Ca6PbO8 (#225)
functional: harmonic phonons in HSE06 (as a correction to r2SCAN's)
mean phonon frequency by HSE06: 294 cm⁻¹
zero-point energy by HSE06: 54.6 meV per atom
lowest frequency by HSE06 among the waves that double the primitive cell (negative if imaginary): 80.1 cm⁻¹
top of the phonon spectrum by HSE06: 553 cm⁻¹

NH4H2PO2 (#67)
functional: r2SCAN+rVV10 shifted to the HSE06 gap
refractive index at 589 nm (along a): 1.62
refractive index at 589 nm (along b): 1.64
refractive index at 589 nm (along c): 1.62